Simulation summary

r2SCAN+rVV10 predicts that NaRhSi2O6 (C2/c) has a conventional cell volume of 424.8 Å³ and a number of formula units Z of 4.

r2SCAN predicts that Sr₅Ca₂Zn₂ (Cmce) has a conventional cell volume (Z = 4) of 1520 Å³.

r2SCAN+rVV10 predicts that MgRuNiAl (F4̄3m) has a conventional cell volume of 209.1 Å³ and a number of atoms in the cell of 16.

r2SCAN predicts that Sc₃Ru₃BP₂ (P6̄2m) has a conventional cell volume (9 atoms) of 126.9 Å³.

r2SCAN+rVV10 gives Ti₄PbC₃ (P6₃/mmc) a conventional cell volume of 202.9 Å³ and a number of atoms in the cell of 16.

r2SCAN+rVV10 predicts that C12H17NO4S (P21) has a conventional cell volume of 578.2 Å³ and a number of formula units Z of 2.

r2SCAN+SOC gives AuAg4 (I4/m) a conventional cell volume of 172.6 Å³ and a number of formula units Z of 2.

PBEsol predicts that beta-Ti₃Au (Pm3̄n) has a conventional cell volume of 128.1 Å³, a number of formula units Z of 2 and a volume per atom of 16.01 Å³.

r2SCAN gives Co3NiSi4 (R3) a conventional cell volume (hexagonal axes) of 255.4 Å³, a number of formula units Z of 3 and a volume per atom of 10.64 Å³.

PBEsol predicts that RhB (rhodium monoboride) (P6̄m2) has a conventional cell volume of 20.44 Å³ and a number of atoms in the cell of 2.

r2SCAN+rVV10 gives GeSnO₂I₂ (P4mm) a conventional cell volume of 132.3 Å³ and a number of formula units Z of 1.

r2SCAN predicts that CuFeS₂ (copper iron sulfide) (P4₁2₁2) has a conventional cell volume of 298.4 Å³ and a number of atoms in the cell of 16.